Simulation summary

Q: What does r²SCAN+rVV10 give for WSnS4 (Cm) (at the lattice parameters of WSnSe4) (remark: doubtful: the result may have an error that comes from the set-up or the analysis)?
A: The mean distance from the S site to its first shell of neighbours is 2.522 Å.

Q: What does optB88-vdW give for Cd3ZnS3Te (P3m1)?
A: The lowest optical phonon at the zone centre (negative if imaginary) is 25.50 cm⁻¹.

Task: estimate the r²SCAN+rVV10 result for C12H25NO5 (P1).
Answer: energy of formation -0.42 eV/atom

Q: What does r2SCAN meta-GGA give for Er5Ru2O12 (C2/m) (remark: 4f levels left out)?
A: The energy above hull is 0.0 meV/atom, the density is 8.48 g/cm³ and the net moment without 4f moments is 0.00 μB per formula unit.

Task: estimate the r2SCAN meta-GGA result for PbUO4 (Pbcm).
Answer: r2SCAN gap without the coupling 1.69 eV

Task: estimate the DFT (PBEsol) result for BaSrHfS4 (P21/m).
Answer: energy of formation -1.87 eV/atom

Q: What does r2SCAN meta-GGA give for amorphous Mg70Cu30 (remark: a learned potential made the glass; this method failed its lab check)?
A: The total thermal conductivity (600 K) is 23.3 W/(m K).

Task: estimate the BLYP result for LaSbS2Br2 (P2_1/c) (remark: it relaxed far from the starting structure).
Answer: lattice constant a 8.879 Å, lattice constant b 9.555 Å, lattice constant c 23.598 Å and cell angle β 107.95 degrees

Q: What does HSE06 hybrid DFT give for the (1-10) surface of SnP2O7 (P-1) (ending in O over O and PO, from the bulk band edges)?
A: The surface ionization energy is 10.46 eV.

Task: estimate the r2SCAN meta-GGA result for Ti3PO2 (P-3m1).
Answer: net moment 0.00 μB/atom

Task: estimate the r²SCAN+rVV10 result for Cs2PdBr3F (Amm2).
Answer: hole mass (along a) 2.5 m_e, hole mass (along b) 24 m_e and hole mass (along c) 24 m_e

Q: What does DFT (PBEsol) give for Ni6Al5Sn (Cmmm)?
A: The lowest optical phonon at the zone centre (negative if imaginary) is 70.88 cm⁻¹.

Q: What does r2SCAN meta-GGA give for a dilute Ga solute in SrAu2Si2 (I4/mmm) (remark: it replaces Si)?
A: The heat of solution at saturation is 0.08 eV and the change of volume is 4.1 Å³ per solute atom.

Task: estimate the r²SCAN+rVV10 result for the Th(111) (Fm-3m)/MoO2(010) (P2_1/c) interface.
Answer: work of separation 3.11 J/m², shortest distance across 2.18 Å and contact potential -2.50 eV

Q: What does MS-B86bl give for a (001)-oriented Y5InSe4 surface (I4/m) (8.7 Å thick)?
A: The density of states within about 0.2 eV of the Fermi level is 0.375 states/eV per atom.

Q: What does r2SCAN meta-GGA give for dicalcium hexaborate (P2_1/c)?
A: The bulk modulus is 99 GPa.

Task: estimate the r2SCAN meta-GGA result for InSbTe2 (C2/m).
Answer: volume 37.8 Å³/atom

Task: estimate the r2SCAN meta-GGA result for lanthanum oxyhydride (P4/nmm) (T/K = 300).
Answer: median free path (heat carriers) 130 nm, median speed (heat carriers) 2.9 km/s and median lifetime (heat carriers) 35 ps

Q: What does r2SCAN meta-GGA give for CuMgF5 (Immm)?
A: The distance to the next valence band of its spin is 0.03 eV.

Measurements on YB4 (P4/mbm) find a formation enthalpy of -261.7 kJ/mol (UB4 type, 298 K, reaction calorimetry with Pt).
Q: What does r2SCAN meta-GGA give for yttrium tetraboride (P4/mbm)?
A: The energy of formation is -0.66 eV/atom.

Q: What does HSE06 + spin-orbit coupling give for the In0.5625Ga0.4375As0.5Sb0.5–AlSb heterointerface, coherently strained to (001)-oriented InAs0.6875Sb0.3125?
A: The electron barrier from the first layer into the second is 1.080 eV, the hole barrier from the first layer into the second is 0.231 eV, the theoretical first layer's gap is 0.125 eV and the theoretical second layer's gap is 1.437 eV.

Task: estimate the r2SCAN meta-GGA result for Pr2MgNi2 (P4/mbm).
Answer: shear modulus 24.6 GPa, Young's modulus 65.4 GPa, Poisson ratio 0.33, density 6.34 g/cm³, hydrostatic bulk modulus 62.5 GPa and universal anisotropy index 0.81

Task: estimate the r²SCAN+rVV10 result for SnSeS (P6_3mc).
Answer: mean Bader charge (Sn) 1.53 e, mean Bader charge (Se) -0.68 e and mean Bader charge (S) -0.85 e

Task: estimate the r²SCAN+rVV10 with HSE06 band edges result for hydrogen in an interstitial position in Na3SmBr6 (R-3) (remark: 4f levels left out).
Answer: transition level above valence band (+1/-1) 3.22 eV and transition level below conduction band (+1/-1) 2.36 eV

Q: What does r2SCAN meta-GGA give for Ac4Rh3 (C2/m)?
A: The electrons per atom (filled shells, Ac 6d) is 2.0, the band centre from the Fermi level (filled shells, Ac 6d) is -2.17 eV, the electrons per atom (filled shells, Ac 5f) is 0.3, the band centre from the Fermi level (filled shells, Ac 5f) is -2.17 eV, the electrons per atom (filled shells, Rh 4d) is 8.3 and the band centre from the Fermi level (filled shells, Rh 4d) is -2.45 eV.

Q: What does PBEsol+DMFT give for Fe4CoNi2 (Fmm2)?
A: The largest lasting moment of a d shell in the paramagnet is 2.090 μB and the largest instantaneous moment of a d shell is 2.492 μB.

Q: What does r²SCAN shifted to the HSE06 gap give for Rb3Eu(PO4)2 (P-3m1)?
A: The onset of direct absorption at 1 per μm is 2.89 eV, the theoretical onset above band gap is 0.00 eV, the onset of direct absorption at 10 per μm is 2.90 eV, the direct absorption at 589 nm is 0.00 per μm and the efficiency of an ideal solar cell 0.5 μm thick by direct absorption is 5.8 %.

Task: estimate the r²SCAN+rVV10 shifted to the HSE06 gap result for Cs3Rb2InCl6 (C2/m).
Answer: onset of direct absorption at 1 per μm 4.40 eV, theoretical onset above band gap 0.19 eV, onset of direct absorption at 10 per μm 4.83 eV, direct absorption at 589 nm 0.00 per μm and efficiency of an ideal solar cell 0.5 μm thick by direct absorption 0.0 %

Q: What does GAM give for sodium alanate (Cmcm)?
A: The mean electron mass is 0.90 m_e.

Q: What does r2SCAN meta-GGA give for a (102)-oriented Ta2Mo surface (I4/mmm)?
A: The work function is 4.34 eV.

Task: estimate the r²SCAN+U result for AgMnVCl6 (P-31c).
Answer: net moment 0.78 μB/atom

Q: What does r2SCAN meta-GGA give for Ca3(PO4)2 (Amm2)?
A: The mean electron mass is 0.68 m_e.